DFT results

Compound & Symmetry & Functional & Mean spins within spheres (Co) [μB] \\
\hline
Ti6CoNi & I4/mmm & DFT (r2SCAN) & 1.31 \\